First-principles data

Pt₃In₂ [P6₃/mmc], at T = 600 K by DFT (r2SCAN) (remark: metallic, and in good metals electrons carry most of the heat; the lattice part leaves out scattering by electrons, so may be too high) → lattice thermal conductivity (a) 1.4 W/(m K), lattice thermal conductivity (b) 1.4 W/(m K), lattice thermal conductivity (c) 0.98 W/(m K)
ordered Sr₀.₂₅Ca₀.₇₅Se [P4/mmm], at T = 600 K by r²SCAN+rVV10 → lattice thermal conductivity 5.0 W/(m K), isotopically pure lattice thermal conductivity 5.1 W/(m K), lattice thermal conductivity in 100 nm grains 3.5 W/(m K), lattice thermal diffusivity 3.3 mm²/s, isochoric heat capacity 1.52 MJ/(m³ K), heat capacity weighted anharmonic linewidth percent of frequency 2.5
ZnBeS2 [Pmn21], at 300 K by DFT (r2SCAN) → lattice thermal conductivity 20 W/(m K), isotopically pure lattice thermal conductivity 21 W/(m K), lattice thermal conductivity in 100 nm grains 7.6 W/(m K), lattice thermal diffusivity 9.9 mm²/s, isochoric heat capacity 2.02 MJ/(m³ K), heat capacity weighted anharmonic linewidth percent of frequency 0.74
MgFeGaO₄ [Imma], at T = 300 K by r²SCAN+U → lattice thermal conductivity 21 W/(m K), isotopically pure lattice thermal conductivity 21 W/(m K), lattice thermal conductivity in 100 nm grains 9.0 W/(m K), lattice thermal diffusivity 7.2 mm²/s, isochoric heat capacity 2.93 MJ/(m³ K), heat capacity weighted anharmonic linewidth percent of frequency 1.6
SrLaZnRuO6 [Pc], at 300 K by DFT (r2SCAN) → lattice thermal conductivity (a) 3.2 W/(m K), lattice thermal conductivity (b) 2.6 W/(m K), lattice thermal conductivity (c) 3.4 W/(m K)
cesium hexachlororhenate (Cs₂ReCl₆) [Fm3̄m], at T = 300 K by r²SCAN+rVV10 → lattice thermal conductivity 0.86 W/(m K), isotopically pure lattice thermal conductivity 0.88 W/(m K), lattice thermal conductivity in 100 nm grains 0.71 W/(m K), lattice thermal diffusivity 0.65 mm²/s, isochoric heat capacity 1.34 MJ/(m³ K), heat capacity weighted anharmonic linewidth percent of frequency 4.7
Ca₂RhNbO₆ [P2₁/c], at T = 300 K by DFT (r2SCAN) → lattice thermal conductivity 7.6 W/(m K), isotopically pure lattice thermal conductivity 7.6 W/(m K), lattice thermal conductivity in 100 nm grains 5.1 W/(m K), lattice thermal diffusivity 2.7 mm²/s, isochoric heat capacity 2.76 MJ/(m³ K), heat capacity weighted anharmonic linewidth percent of frequency 1.8
AuRhS₂ [C2/c], at T = 600 K by DFT (r2SCAN) → lattice thermal conductivity 5.5 W/(m K), isotopically pure lattice thermal conductivity 5.5 W/(m K), lattice thermal conductivity in 100 nm grains 3.9 W/(m K), lattice thermal diffusivity 2.5 mm²/s, isochoric heat capacity 2.17 MJ/(m³ K), heat capacity weighted anharmonic linewidth percent of frequency 4.0
Ca2CoF6 [P21/c], at 300 K by r²SCAN+U → lattice thermal conductivity (a) 2.6 W/(m K), lattice thermal conductivity (b) 2.6 W/(m K), lattice thermal conductivity (c) 1.9 W/(m K)
tantalum trisulfide (TaS₃) [P2₁/m], at T = 300 K by r²SCAN+rVV10 → lattice thermal conductivity (a) 3.1 W/(m K), lattice thermal conductivity (b) 13 W/(m K), lattice thermal conductivity (c) 2.9 W/(m K)
Ga2CrVO6 [R3], at 300 K by r²SCAN+U → lattice thermal conductivity (a) 8.8 W/(m K), lattice thermal conductivity (b) 8.8 W/(m K), lattice thermal conductivity (c) 10 W/(m K)
La₃MgAlS₇ [P6₃], at T = 600 K by DFT (r2SCAN) → lattice thermal conductivity 1.2 W/(m K), isotopically pure lattice thermal conductivity 1.2 W/(m K), lattice thermal conductivity in 100 nm grains 0.97 W/(m K), lattice thermal diffusivity 0.68 mm²/s, isochoric heat capacity 1.74 MJ/(m³ K), heat capacity weighted anharmonic linewidth percent of frequency 4.2